DFT results

Pt2Cu3Au2 (C2/m) | r²SCAN | ħω_p 5.81 eV | rms Fermi velocity ⟨v_F²⟩^(1/2) 7.16 ×10⁵ m/s | ρ·λ 11.0 ×10⁻¹⁶ Ω m² | lowest plasma frequency ω_p 5.21 eV | maximum plasma frequency 6.45 eV | ρλ product along the best axis 8.38 ×10⁻¹⁶ Ω m²
PbReO4Cl (Pmn2_1) | r²SCAN | occupation n_2p per O atom 4.7 | normalized first moment of the occupied O 2p projected density of states about the VBM -2.63 eV | occupation n_3p per Cl atom 5.5 | normalized first moment of the occupied Cl 3p projected density of states about the VBM -0.96 eV
Fe4Ir (I4/m), +2% axial strain in the [110] direction | PBEsol | minimum optical phonon frequency ω_min at the Γ point (imaginary modes negative) 163.9 cm⁻¹
Sr5O4 (I4/m), (001) surface, 10.4 Å film | r²SCAN | mean NN distance 2.493 Å | geometric slab thickness excluding atomic radii 7.980 Å | closest atom–atom distance 2.451 Å
Pmn21 AgCd2GaS4(110) on P-3m1 ZrS2(0001) | r2SCAN+rVV10 | work of separation per unit area 0.23 J/m^2 | shortest distance across the interface 2.82 Å | interfacial dipole 0.14 eV
iron palladium (001) on TiRu(100) | r2SCAN+rVV10 | work of separation per unit area 4.53 J/m^2 | shortest distance across the interface 2.37 Å | ΔΦ (film relative to the substrate) 0.48 eV
WMo2Se2S4 (P3m1) | HSE06 | calculated smallest direct gap 0.98 eV | calculated energy gap including spin-orbit interaction 0.68 eV | calculated direct band gap with SOC 0.68 eV
Cs4Au4InBi (I-4) | HSEsol | total magnetic moment per atom 0.0 μB/atom
PrBi2O4Br (P4/mmm), temp. 300 K | r²SCAN | 50% thermal conductivity accumulation frequency 54 cm⁻¹ | 90% thermal conductivity accumulation frequency 253 cm⁻¹
CaAl2Br8 (C2/m) | r2SCAN+rVV10 | average partial charge on calcium by Bader partitioning 1.57 e | average partial charge on aluminum by Bader partitioning 2.36 e | average partial charge on bromine by Bader partitioning -0.79 e
angelellite (Fe4O3(AsO4)2) (P-1) | r2SCAN+U and HSE06 | static dielectric constant κ 14
C4H12F2Ga2N2O8P2 (P-1), free carriers (electrons) | HSE06+SOC | peak relaxation-time-normalized power factor at 300 K 3.6 ×10¹⁰ W/(m K² s) | peak relaxation-time-normalized power factor at 600 K 9.8 ×10¹⁰ W/(m K² s) | peak relaxation-time-normalized power factor at 900 K 17 ×10¹⁰ W/(m K² s)
tungsten/zinc selenide (001) Schottky junction | r2SCAN with HSE06 band edges (remark: this method failed a lab check: a barrier's change between two contacts on one III–V crystal; this method failed a lab check: a barrier's change between two nitrides or other such compounds on Si or Ge) | n-SBH 1.44 eV | p-SBH 0.85 eV
Rb2Sc3F11 (P21/m) | r²SCAN | hull distance 5 meV atom⁻¹ | atomization energy per atom 5.45 eV atom⁻¹ | crystal density 3.51 g/cm³
YIrSi3 (I4mm) | r²SCAN | phonon energy at which the cumulative resistivity at 77 K reaches 50% of its total 15 meV
film of indium disilicate on gallium nitride | r2SCAN with hybrid band edges (remark: a learned potential made the glass) | valence band discontinuity (hole barrier) 1.646 eV